DFT results

Ba2RuIrSi2 (space group #115)
functional: r2SCAN+rVV10
mean Bader basin volume (Ba): 38.3 Å³
mean Bader basin volume (Ru): 19.8 Å³
mean Bader basin volume (Ir): 23.6 Å³
mean Bader basin volume (Si): 23.4 Å³

Rb2TlTeSe (space group #11)
functional: r2SCAN+rVV10
mean Bader basin volume (Rb): 30.2 Å³
mean Bader basin volume (Tl): 30.6 Å³
mean Bader basin volume (Te): 52.9 Å³
mean Bader basin volume (Se): 46.7 Å³

Sc2CoPdC (space group #123)
functional: r2SCAN
mean Bader basin volume (Sc): 10.5 Å³
mean Bader basin volume (Co): 14.8 Å³
mean Bader basin volume (Pd): 26.2 Å³
mean Bader basin volume (C): 12.5 Å³

At4Cl (space group #1)
functional: r2SCAN+rVV10
mean Bader basin volume (At): 47.0 Å³
mean Bader basin volume (Cl): 34.3 Å³

La4BiSe3 (space group #47)
functional: r2SCAN+rVV10
mean Bader basin volume (La): 24.1 Å³
mean Bader basin volume (Bi): 42.8 Å³
mean Bader basin volume (Se): 34.2 Å³

P2O3 (space group P21/c)
functional: r2SCAN+rVV10
mean Bader basin volume (P): 14.0 Å³
mean Bader basin volume (O): 15.1 Å³

Nb4GeC2 (space group #63)
functional: r2SCAN
mean Bader basin volume (Nb): 13.6 Å³
mean Bader basin volume (Ge): 19.6 Å³
mean Bader basin volume (C): 11.8 Å³

Sr2TiNbO6 (space group #12)
functional: r2SCAN+U
mean Bader basin volume (Sr): 15.9 Å³
mean Bader basin volume (Ti): 7.0 Å³
mean Bader basin volume (Nb): 9.2 Å³
mean Bader basin volume (O): 12.9 Å³

CuSeF (space group #12)
functional: r2SCAN+rVV10
mean Bader basin volume (Cu): 11.6 Å³
mean Bader basin volume (Se): 23.2 Å³
mean Bader basin volume (F): 12.6 Å³

C10H12Br4N2Pb (space group #12)
functional: r2SCAN+rVV10
mean Bader basin volume (N): 13.0 Å³
mean Bader basin volume (H): 5.5 Å³
mean Bader basin volume (Pb): 25.2 Å³
mean Bader basin volume (C): 10.0 Å³
mean Bader basin volume (Br): 40.5 Å³

C13H12O2 (space group #2)
functional: r2SCAN+rVV10
mean Bader basin volume (C): 10.1 Å³
mean Bader basin volume (H): 6.1 Å³
mean Bader basin volume (O): 17.3 Å³

Na3Mn2PuSe6 (space group #12)
functional: r2SCAN
mean Bader basin volume (Na): 9.6 Å³
mean Bader basin volume (Mn): 12.1 Å³
mean Bader basin volume (Pu): 20.0 Å³
mean Bader basin volume (Se): 34.4 Å³

YSi (space group Cmcm)
functional: r2SCAN
mean Bader basin volume (Y): 17.1 Å³
mean Bader basin volume (Si): 26.6 Å³

GaCr5S8 (space group Cm)
functional: r2SCAN
mean Bader basin volume (Ga): 25.3 Å³
mean Bader basin volume (Cr): 9.5 Å³
mean Bader basin volume (S): 23.3 Å³

AgMg2NpO6 (space group #146)
functional: r2SCAN
mean Bader basin volume (Ag): 16.7 Å³
mean Bader basin volume (Mg): 4.8 Å³
mean Bader basin volume (Np): 13.6 Å³
mean Bader basin volume (O): 13.9 Å³

Mg5MnI12 (space group #12)
functional: r2SCAN+U+rVV10
mean Bader basin volume (Mg): 6.5 Å³
mean Bader basin volume (Mn): 13.6 Å³
mean Bader basin volume (I): 47.4 Å³

SnClF (space group #62)
functional: r2SCAN+rVV10
mean Bader basin volume (Sn): 23.2 Å³
mean Bader basin volume (Cl): 29.5 Å³
mean Bader basin volume (F): 13.4 Å³

K2SO3 (space group #164)
functional: r2SCAN
mean Bader basin volume (K): 19.7 Å³
mean Bader basin volume (S): 14.8 Å³
mean Bader basin volume (O): 17.4 Å³

SrPtZn2 (space group #160)
functional: r2SCAN
mean Bader basin volume (Sr): 21.4 Å³
mean Bader basin volume (Pt): 30.0 Å³
mean Bader basin volume (Zn): 19.3 Å³

Sr3N2 (space group #206)
functional: r2SCAN
mean Bader basin volume (Sr): 21.2 Å³
mean Bader basin volume (N): 25.8 Å³

Ta3VRu (space group #12)
functional: r2SCAN
mean Bader basin volume (Ta): 16.5 Å³
mean Bader basin volume (V): 11.9 Å³
mean Bader basin volume (Ru): 19.1 Å³

RbRe2O2F9 (space group P2/c)
functional: r2SCAN+rVV10
mean Bader basin volume (Rb): 23.8 Å³
mean Bader basin volume (Re): 9.6 Å³
mean Bader basin volume (O): 15.7 Å³
mean Bader basin volume (F): 14.0 Å³

Zr4Al11Si (space group #47)
functional: r2SCAN
mean Bader basin volume (Zr): 16.2 Å³
mean Bader basin volume (Al): 16.8 Å³
mean Bader basin volume (Si): 22.6 Å³

NbRh6In5 (space group Cmmm)
functional: r2SCAN
mean Bader basin volume (Nb): 12.9 Å³
mean Bader basin volume (Rh): 18.0 Å³
mean Bader basin volume (In): 15.2 Å³

Be2Te7Cl6 (space group #58)
functional: r2SCAN+rVV10
mean Bader basin volume (Be): 1.8 Å³
mean Bader basin volume (Te): 35.4 Å³
mean Bader basin volume (Cl): 31.0 Å³

ordered SrMg0.25Zn0.75 (space group #25)
functional: r2SCAN
mean Bader basin volume (Sr): 25.6 Å³
mean Bader basin volume (Mg): 36.2 Å³
mean Bader basin volume (Zn): 42.8 Å³

SrCaCoO4 (space group #2)
functional: r2SCAN+U
mean Bader basin volume (Sr): 17.3 Å³
mean Bader basin volume (Ca): 11.9 Å³
mean Bader basin volume (Co): 8.6 Å³
mean Bader basin volume (O): 16.3 Å³

BaCuCl3 (space group #14)
functional: r2SCAN+rVV10
mean Bader basin volume (Ba): 25.4 Å³
mean Bader basin volume (Cu): 14.5 Å³
mean Bader basin volume (Cl): 29.2 Å³

C12H14Cl6N2Pu (space group #2)
functional: r2SCAN+rVV10
mean Bader basin volume (N): 13.9 Å³
mean Bader basin volume (H): 5.5 Å³
mean Bader basin volume (Pu): 17.9 Å³
mean Bader basin volume (C): 10.2 Å³
mean Bader basin volume (Cl): 33.1 Å³

YPd4Zn8 (space group #139)
functional: r2SCAN
mean Bader basin volume (Y): 15.9 Å³
mean Bader basin volume (Pd): 18.3 Å³
mean Bader basin volume (Zn): 14.3 Å³

ScZr4N4 (space group #87)
functional: r2SCAN
mean Bader basin volume (Sc): 11.4 Å³
mean Bader basin volume (Zr): 14.2 Å³
mean Bader basin volume (N): 13.1 Å³

(NH4)2Mn3(P2O7)2·2H2O (space group P21/c)
functional: r2SCAN+U+rVV10
mean Bader basin volume (N): 15.6 Å³
mean Bader basin volume (H): 2.3 Å³
mean Bader basin volume (Mn): 10.0 Å³
mean Bader basin volume (P): 2.9 Å³
mean Bader basin volume (O): 16.0 Å³